Simulation summary

r²SCAN run on Ag5Ga3Te8 (P-4), (001) surface, slab: large finished: COOH adsorption energy (r2SCAN) = 0.02 eV, HCOO adsorption energy (r2SCAN) = -0.39 eV, r2SCAN adsorption energy difference (COOH minus HCOO) = 0.41 eV